r2SCAN predicts that TiN(001)/In0.5Ga0.5As(001) interface with interstitial H (1.44×10¹⁴ per cm²) (remark: the contact is strongly strained; an idealized interface; this method failed its lab check on Si and Ge) has an energy relative to the main interface site (as an interstitial, in the interior of In0.5Ga0.5As) of 1.65 eV, an energy relative to the main interface site (as an interstitial, in the interface) of 0.00 eV and an energy relative to the main interface site (as an interstitial, in the interior of TiN) of 2.51 eV. PBEsol predicts that CuSnSb (P3m1) has a density of states within about 0.2 eV of the Fermi level of 0.403 states/eV per atom and a mean Fermi velocity of 10.07 10⁵ m/s. r2SCAN+rVV10 with HSE06 band edges gives the Ir(111)/orthorhombic perovskite-type SrHfO3(001) interface an electron barrier of 2.68 eV. HSE06 + SOC gives negative charge carriers (e⁻) in Sr5Ta4O15 (P-3m1, No. 164) a Seebeck coefficient at 600 K (doping 1e+18 per cm³) of -633 μV/K, a Seebeck coefficient at 600 K (doping 1e+19 per cm³) of -436 μV/K, a Seebeck coefficient at 600 K (doping 1e+20 per cm³) of -250 μV/K and a Seebeck coefficient at 600 K (doping 1e+21 per cm³) of -116 μV/K.